## silver hafnium fluoride (Ag2HfF6) (space group P2_1/c)
r²SCAN results
mean Bader charge (Ag): 0.82 e
mean Bader charge (Hf): 2.90 e
mean Bader charge (F): -0.76 e

## C5H5NO4S (space group P2_12_12_1)
r2SCAN+rVV10 results
electron mass (along a): 6.8 m_e
electron mass (along c): 29 m_e
electron mass (along b): 29 m_e

## manganese iron silicide (MnFe2Si) (space group Fm-3m), Pd atom occupying a Fe lattice site (Pd_Fe), 1 in 16
GGA-PBEsol results
lattice constant a: 5.554 Å
mean distance from the doped site to its 8 nearest neighbours: 2.482 Å
change in volume per atom: 1.884 %

## calcium copper zinc silicide (Ca3Cu2Zn2Si4) (space group Immm)
r²SCAN results
remark: metallic, and in good metals electrons carry most of the heat
bulk over shear modulus: 1.59
longitudinal sound speed: 5.93 km/s
transverse sound speed: 3.46 km/s
mean sound speed: 3.84 km/s
Debye temperature: 430 K
minimum lattice thermal conductivity: 1.0 W/(m K)

## Sr2GaRuO6 (space group C2/m)
r²SCAN results
electron mass (at 2° from the normal to the bc plane): 1.1 m_e
electron mass (at 2° from c): 2.0 m_e
electron mass (along b): 2.1 m_e

## ML MoSe2/Fe(110)
r2SCAN+rVV10 results
unrelaxed work of separation: 1.397 J/m²
spacing: 2.298 Å
work function of the contact: 4.906 eV
change of vacuum level on adding the sheet: -0.365 eV

## Li5CrBr2Cl6 (space group Cmmm)
r2SCAN+U results
magnetisation: 0.12 T

## C6H18Cl4P2Si (space group P2_1/c), at 2 GPa
r2SCAN+D3(BJ) results
remark: doubtful
hole mass (harmonic mean over directions): 2.202 m_e

## bismuth magnesium fluoride (Bi2MgF12) (space group P-1)
r2SCAN+rVV10 results
hole mass (at 6° from b): 5.5 m_e
hole mass (at 19° from the normal to the bc plane): 31 m_e

## NiAs-type MgSe (space group P6_3/mmc), at 300 K
r²SCAN results
lattice thermal conductivity: 4.9 W/(m K)
isotopically pure lattice thermal conductivity: 5.1 W/(m K)
lattice thermal conductivity in 100 nm grains: 4.0 W/(m K)
lattice thermal diffusivity: 2.6 mm²/s
isochoric heat capacity: 1.89 MJ/(m³ K)
heat capacity weighted anharmonic linewidth percent of frequency: 2.8

## BaMn3(P2O7)2 (space group P2_1/c), (10-1) facet
r2SCAN+U results
surface energy: 0.78 J/m²

## Imma Zn2SnO4(100) [spinel (110)] on R-3m RbLaS2(10-14)
r2SCAN+rVV10 results
work of separation: 1.23 J/m²
shortest distance across: 2.19 Å
interface dipole: 0.50 eV

## tetragonal ZrAl3(001) with an α-Ta(110) overlayer
r2SCAN+rVV10 results
work of separation: 4.07 J/m²
shortest distance across: 2.67 Å
contact potential: 0.64 eV

## VNO (space group I4_1md)
optB88-vdW results
lowest optical phonon at the zone centre (negative if imaginary): -245.6 cm⁻¹

## niobium rhodium indium antimonide (Nb2Rh2InSb) (space group I-42d)
r²SCAN results
formation energy: -0.54 eV per atom

## collinsite (Ca2Mg(PO4)2·2H2O), vacancy on the H sublattice (V_H), site 2i at 0.08 0.17 0.68
r2SCAN with HSE06 band edges results
zero phonon line (electron capture at charge 0): 5.61 eV
relaxation energy (electron capture at charge 0): 1.54 eV
mean phonon energy (electron capture at charge 0): 107 meV
lower bound on the Huang Rhys factor (electron capture at charge 0): 14.5
classical barrier to nonradiative capture (electron capture at charge 0): 2.69 eV
emission peak if radiative (electron capture at charge 0): 4.07 eV

## intermetallic Zr3NiIr2Ga3 (space group P-62m)
r²SCAN results
states at Fermi level with spin-orbit coupling: 0.34 per eV per atom

## intermetallic Pt2InGa (space group P2_1/m)
r²SCAN results
states at the Fermi level: 0.24 per eV per atom

## intermetallic ThNiAl (space group P-62m)
r²SCAN results
electrons per atom (filled shells, Al 3p): 2.2
band centre from the Fermi level (filled shells, Al 3p): -2.60 eV

## InGa5N4As2 (space group P1)
r²SCAN results
volume: 15.2 Å³ per atom

## Mn2FeSbO6 (space group R3), (0001) facet
r2SCAN+U results
surface energy: 0.80 J/m²

## lithium nickel boride (LiNi3B2) (space group P6_222)
phonons alone in r2SCAN, at 300 K results
mean free path of electrons at 300 K in r2SCAN: 15.0 nm

## Ta4SiC2 (space group Cmcm), (130) facet, top layer Si, then Ta
r²SCAN results
tensile surface stress averaged over directions: 3.8 N/m

## Cu3O2(BO3) (space group P2_1/c)
r2SCAN shifted to the HSE06 gap results
theoretical onset above band gap: 0.02 eV
onset of direct absorption at 10 per μm: 1.19 eV
direct absorption at 589 nm: 42 per μm
efficiency of an ideal solar cell 0.5 μm thick by direct absorption: 32.5 %